DFT results

Q: What does DFT (r2SCAN) give for Zr₂Ga (space group I4/mcm)?
A: The plasma frequency ωp is 4.1 eV, the root-mean-square Fermi velocity is 0.40 ×10⁶ m/s, the spin-summed density of states at the Fermi energy is 0.82 per eV per atom, the electron-phonon coupling parameter λep is 0.54, the transport electron-phonon coupling constant is 0.56 and the phonon energy at 50% of the integrated transport EPC strength λtr is 16 meV.

Task: estimate the DFT (r2SCAN) result for Cu₇Ag (space group Pmmm).
Answer: plasma energy ħω_p along a 8.6 eV, Drude plasma frequency along b 8.9 eV and plasma energy along the c axis 8.3 eV

Q: What does DFT (r2SCAN) give for TbRu3B2 (space group P6/mmm)?
A: The plasma frequency ωp is 4.6 eV, the root-mean-square Fermi velocity is 0.43 ×10⁶ m/s, the Allen–Dynes logarithmically averaged phonon energy is 14 meV, the coupling-weighted RMS phonon energy is 24 meV, the EPC constant λ × second moment of the phonon energy ⟨ω²⟩ is 390 meV² and the phonon energy ħω where cumulative λ(ω) reaches λ/2 is 16 meV.

Task: estimate the DFT (r2SCAN) result for YNi2Cu3 (space group P6/mmm).
Answer: plasma frequency ωp 4.1 eV, root-mean-square Fermi velocity 0.54 ×10⁶ m/s, Allen–Dynes logarithmically averaged phonon energy 16 meV, coupling-weighted RMS phonon energy 18 meV, EPC constant λ × second moment of the phonon energy ⟨ω²⟩ 48 meV² and phonon energy ħω where cumulative λ(ω) reaches λ/2 16 meV

Q: What does PBEsol + spin-orbit coupling give for Zr2SnC MAX phase (space group P63/mmc)?
A: The plasma energy ħω_p along a is 5.1 eV and the plasma energy along the c axis is 3.6 eV.

Task: estimate the PBEsol + spin-orbit coupling result for MgZrBi (space group P4/nmm).
Answer: plasma frequency ωp 2.8 eV, root-mean-square Fermi velocity 0.54 ×10⁶ m/s, spin-summed density of states at the Fermi energy 0.24 per eV per atom, electron-phonon coupling parameter λep 0.10, transport electron-phonon coupling constant 0.11 and phonon energy at 50% of the integrated transport EPC strength λtr 19 meV

Q: What does DFT (r2SCAN) give for YAlGe (space group Cmcm)?
A: The plasma frequency ωp is 4.2 eV, the root-mean-square Fermi velocity is 0.70 ×10⁶ m/s, the Allen–Dynes logarithmically averaged phonon energy is 20 meV, the coupling-weighted RMS phonon energy is 22 meV, the EPC constant λ × second moment of the phonon energy ⟨ω²⟩ is 140 meV² and the phonon energy ħω where cumulative λ(ω) reaches λ/2 is 20 meV.

Task: estimate the DFT (r2SCAN) result for PrRu₃B₂ (space group P6/mmm).
Answer: plasma frequency ωp 4.5 eV, root-mean-square Fermi velocity 0.42 ×10⁶ m/s, Allen–Dynes logarithmically averaged phonon energy 15 meV, coupling-weighted RMS phonon energy 25 meV, EPC constant λ × second moment of the phonon energy ⟨ω²⟩ 390 meV² and phonon energy ħω where cumulative λ(ω) reaches λ/2 16 meV

Q: What does DFT (r2SCAN) give for PtAuAl₄ (space group P4/mmm)?
A: The plasma frequency ωp is 7.7 eV, the root-mean-square Fermi velocity is 1.09 ×10⁶ m/s, the spin-summed density of states at the Fermi energy is 0.34 per eV per atom, the electron-phonon coupling parameter λep is 0.39, the transport electron-phonon coupling constant is 0.37 and the phonon energy at 50% of the integrated transport EPC strength λtr is 26 meV.

Q: What does DFT (r2SCAN) give for Al₅Ge (space group Cmmm)?
A: The plasma energy ħω_p along a is 11 eV, the Drude plasma frequency along b is 10 eV and the plasma energy along the c axis is 11 eV.

Task: estimate the DFT (r2SCAN) result for Y4CN (space group Imma).
Answer: plasma frequency ωp 2.6 eV, root-mean-square Fermi velocity 0.31 ×10⁶ m/s, spin-summed density of states at the Fermi energy 0.58 per eV per atom, electron-phonon coupling parameter λep 0.30, transport electron-phonon coupling constant 0.33 and phonon energy at 50% of the integrated transport EPC strength λtr 20 meV